Simulation summary

With r2SCAN+rVV10, we obtain for orthorhombic Cs1 H3 V1 (Ama2) a unit-cell volume of 737.6 Å³, a number of atoms in the cell of 40 and a volume per atom of 18.44 Å³. Calculations on monoclinic Al1 Ga1 O3 (Cc) with DFT-PBE yield a volume of the unit cell of 264.3 Å³ and a number of atoms in the cell of 20. With DFT-r2SCAN, we obtain for hexagonal N1 W2 (P63/mmc) a cell volume V (Z = 2) of 72.66 Å³. With DFT-HSE06, we obtain for tetragonal Bi1 Li2 Mg2 Sb1 (P4mm) a volume of the conventional unit cell (6 atoms) of 147.9 Å³ and a volume per atom of 24.64 Å³. With r2SCAN+rVV10, we obtain for monoclinic Hf1 Se2 Te2 Zr1 (P2/m) a cell volume of 170.5 Å³ and a number of atoms in the cell of 6. Calculations on FeInIrS5 (P2/m) with r2SCAN+rVV10 yield a unit cell volume of 614.4 Å³ and a number of atoms in the cell of 32. Calculations on monoclinic Au1 I4 K1 (P21/c) with r2SCAN+rVV10 yield a unit cell volume of 925.2 Å³ and a number of formula units Z of 4. With DFT-r2SCAN, we obtain for Ag2InGaO4 (P-3m1) a volume of the unit cell of 106.6 Å³ and a number of formula units Z of 1. With DFT-r2SCAN, we obtain for tetragonal Cd1 O4 Os1 Sr1 (I4mm) a unit cell volume (14 atoms) of 185.1 Å³. With DFT-r2SCAN, we obtain for monoclinic Al7 Pt4 Y3 (C2/m) a unit-cell volume (28 atoms) of 509.6 Å³. Calculations on orthorhombic As1 Rh1 Sr2 (Cmcm) with DFT-r2SCAN yield a conventional cell volume (16 atoms) of 392.3 Å³. With GFN1-xTB (tight binding), we obtain for trigonal Ag2 Br1 Cl1 (P3m1) a unit cell volume of 118.6 Å³ and a number of atoms in the cell of 4. With vdW-DF2, we obtain for orthorhombic Ge1 Ni3 Pd2 Si3 (Amm2) a unit-cell volume of 261.9 Å³ and a number of formula units Z of 2. With MACE-MPA-0 (machine-learned potential), we obtain for PbZnOTe (P63mc) a conventional cell volume (Z = 2) of 195.7 Å³. Calculations on MoIr (P-3m1) with DFT-PBEsol yield a unit cell volume (Z = 2) of 59.02 Å³. Calculations on tetragonal Br2 Cl4 Cs2 Ge1 (I4/mmm) with DFT-PBEsol yield a unit cell volume (18 atoms) of 552.0 Å³.